DFT results

EAM (force field) predicts that MoW₂ (P3̄m1) has a lowest optical phonon at the zone centre (negative if imaginary) of 142.6 cm⁻¹.
DFT-PBE gives GeBiSbTe₄ (I4̄m2) a lowest optical phonon at the zone centre (negative if imaginary) of -111.8 cm⁻¹.
EAM (force field) predicts that Al₂W₃Ti₃ (R32) has a lowest optical phonon at the zone centre (negative if imaginary) of 106.2 cm⁻¹.
DFT-PBEsol gives B4 magnesium selenide (+2% biaxial strain in the (0001) plane) a lowest optical phonon at the zone centre (negative if imaginary) of 58.07 cm⁻¹, a mean lattice thermal conductivity at 300 K of 17.68 W/(m K), a lattice thermal conductivity across the c axis at 300 K of 16.77 W/(m K), a lattice thermal conductivity along the c axis at 300 K of 19.48 W/(m K) and a mean lattice thermal conductivity at 300 K with a single isotope of each element of 18.95 W/(m K).
DFT (LDA) predicts that aluminum arsenide (+4.5% uniaxial strain along [001], other dimensions held) has a lowest optical phonon at the zone centre (negative if imaginary) of 343.1 cm⁻¹.
MACE-MPA-0 (machine-learned potential) predicts that Zn2GaAl3O8 (R-3m) has a lowest optical phonon at the zone centre (negative if imaginary) of 165.7 cm⁻¹.
PBE+D3(BJ) gives SnCuO₂ (P4mm) a lowest optical phonon at the zone centre (negative if imaginary) of 148.1 cm⁻¹.
PET-OMat-S (machine-learned potential) gives AlB₂N₂P (P3m1) a lowest optical phonon at the zone centre (negative if imaginary) of 130.4 cm⁻¹.
DFT-PBEsol gives Cu3Au-type Cu₃Pt (+1.2% uniaxial strain along [001]) a lowest optical phonon at the zone centre (negative if imaginary) of 139.6 cm⁻¹.
GFN1-xTB (tight binding) predicts that Al₂PAs (I4̄2d) has a lowest optical phonon at the zone centre (negative if imaginary) of 82.31 cm⁻¹.
MACE-MPA-0 (machine-learned potential) gives PbSi₂N₄ (Cc) a lowest optical phonon at the zone centre (negative if imaginary) of 61.38 cm⁻¹.
DFT-r2SCAN gives Mo₂Ti (I4/mmm) a lowest optical phonon at the zone centre (negative if imaginary) of 221.8 cm⁻¹, a resistivity from phonons at 300 K (in the basal plane) of 7.910 μΩ cm, a resistivity from phonons at 300 K (along c) of 18.73 μΩ cm, an electron-phonon coupling constant λ of 0.349 and an electrons' mean free path at 300 K of 8.690 nm.
AM05 predicts that wurtzite gallium arsenide (P6₃mc) has a lowest optical phonon at the zone centre (negative if imaginary) of 55.77 cm⁻¹.
DFT-r2SCAN predicts that PtAs2 (Pa-3) has a lowest optical phonon at the zone centre (negative if imaginary) of 106.3 cm⁻¹.
MACE-MPA-0 (machine-learned potential) predicts that TiSiC₂ (R3m) has a lowest optical phonon at the zone centre (negative if imaginary) of 137.1 cm⁻¹.
DFT-r2SCAN gives AlMo₃ (Pm3̄m) a lowest optical phonon at the zone centre (negative if imaginary) of 153.7 cm⁻¹.